Simulation summary

We ran PBEsol+DMFT on Pt2Ni3 (space group I4/mmm) and found that its Sommerfeld coefficient γ is 48.860 mJ/(mol K²).
When the Mg3La2Co2 (100) surface (space group C2/m) (t_film = 14.9 Å) is calculated with PBEsol+DMFT, the Sommerfeld coefficient γ is 25.256 mJ/(mol K²).
When Mo5Al2 (space group R-3m) is calculated with PBEsol+DMFT, the Sommerfeld coefficient γ is 12.341 mJ/(mol K²).
We ran PBEsol+DMFT on TaCo3 (space group I4/mmm) and found that its Sommerfeld coefficient γ is 17.584 mJ/(mol K²).
We ran PBEsol+DMFT on MoAu (space group Cmme) and found that its Sommerfeld coefficient γ is 3.448 mJ/(mol K²).
We ran PBEsol+DMFT on ZnRhCl6 (space group R-3) and found that its Sommerfeld coefficient γ is 21.312 mJ/(mol K²).
When V4Pt (space group R-3m) is calculated with PBEsol+DMFT, the Sommerfeld coefficient γ is 14.590 mJ/(mol K²).
We ran PBEsol+DMFT on HfV4 (space group C2/m) and found that its Sommerfeld coefficient γ is 23.755 mJ/(mol K²).
We ran PBEsol+DMFT on Ti4Ir2Co4NiPtAl4 (space group I-42m) (-2% uniaxial deformation along [001]) and found that its Sommerfeld coefficient γ is 60.78 mJ/(mol K²).
We ran PBEsol+DMFT on MoBr2Cl2 (space group C2/m) and found that its Sommerfeld coefficient γ is 27.940 mJ/(mol K²).
Measurements on Hf2Rh (Ti2Ni type, Fd-3m) find a Sommerfeld coefficient of 8.16 mJ/(mol K²) (as-cast, low-temperature specific heat). We ran PBEsol+DMFT on Hf2Rh (space group I4/mcm) and found that its Sommerfeld coefficient γ is 8.682 mJ/(mol K²).
When TiF (space group R-3m) (-2% biaxial strain in the (0001) plane) is calculated with PBEsol+DMFT, the Sommerfeld coefficient γ is 2.386 mJ/(mol K²).
We ran PBEsol+DMFT on Nb2CrFe3 (space group P6_3/mmc) (under uniaxial strain of +2.4% in the [0001] direction, other dimensions fixed) and found that its Sommerfeld coefficient γ is 40.524 mJ/(mol K²).
We ran PBEsol+DMFT on ZrNi2Si (space group P6_3/mmc) and found that its Sommerfeld coefficient γ is 9.264 mJ/(mol K²).
When the Sc2Rh3Ga (10-10) surface (space group P-3m1) (t_film = 3.8 Å) is calculated with PBEsol+DMFT, the Sommerfeld coefficient γ is 7.542 mJ/(mol K²).
We ran PBEsol+DMFT on CoCuAl2 (space group P4/mmm) and found that its Sommerfeld coefficient γ is 7.364 mJ/(mol K²).